Simulation summary

CuPd₃ (space group I4/mmm, tetragonal) by r²SCAN+SOC => unit-cell volume 113.2 Å³, number of formula units Z 2
Ca₆AuO₈ (space group I4/mmm, tetragonal) by r²SCAN => volume of the unit cell (Z = 2) 428.4 Å³, volume per atom 14.28 Å³
In₆CN₂ (space group C2/m, monoclinic) by GGA-PBEsol => volume of the unit cell (18 atoms) 307.1 Å³
TaNb₂C₃ (space group P6̄m2, hexagonal) by r²SCAN => conventional cell volume (Z = 1) 69.40 Å³, volume per atom 11.57 Å³
SrCa2CoF8 (space group P2/m) by r²SCAN+U => unit cell volume 159.7 Å³, number of atoms in the cell 12
rocksalt CdS by r²SCAN+D4 => volume of the conventional unit cell 161.1 Å³, number of atoms in the cell 8, volume per atom 20.14 Å³
ordered Sn₀.₅Si₀.₅HfO₄ (space group P2, monoclinic) by CHGNet 0.3.0 (machine-learned potential) => unit cell volume 134.1 Å³, number of atoms in the cell 12
AgScTe4 (space group P21/c) by r²SCAN => conventional cell volume 357.2 Å³, number of atoms in the cell 12
Cd₂HgZnSe₄ (space group Amm2, orthorhombic) by PET-OMAD-S (machine-learned potential) => volume of the unit cell 428.3 Å³, number of formula units Z 2, volume per atom 26.77 Å³
double perovskite Ca₂CoReO₆ by r²SCAN+U => conventional cell volume (Z = 2) 231.0 Å³
Be2AlF7 (space group I4/mmm) by r²SCAN => cell volume (Z = 4) 623.6 Å³, volume per atom 15.59 Å³
cubic antiperovskite Ba₃NBi by r²SCAN => volume of the unit cell (Z = 1) 170.3 Å³, volume per atom 34.07 Å³
CsAgS₃ (space group C2/c, monoclinic) by LDA => volume of the conventional unit cell 499.9 Å³, number of formula units Z 4, volume per atom 24.99 Å³
AlBP₂ (space group R3m, rhombohedral) by GGA-PBEsol => volume of the conventional unit cell (hexagonal axes) 189.7 Å³, number of formula units Z 3
InMnVBr₆ (space group P312, trigonal) by r²SCAN => cell volume V 259.9 Å³, number of atoms in the cell 9
VO (space group C2/m, monoclinic) by r²SCAN => unit cell volume (20 atoms) 205.6 Å³